First-principles data

Compound	Symmetry	Theory	me* at 11° from the (100) plane normal [mₑ]	me* at 11° from b [mₑ]	Effective mass of electrons at an angle of 5° to the crystallographic c axis [mₑ]
C10H8N2O2S2Sn	P-1	r2SCAN+rVV10	2.0	4.3	5.0